Simulation summary

| compound | space group | theory | closest Ir–C contact distance [Å] | closest Ir–Ge contact distance [Å] | closest Eu–C contact distance [Å] |
|---|---|---|---|---|---|
| Eu2Ir2GeC | Immm | r2SCAN | 1.87 | 2.49 | 2.71 |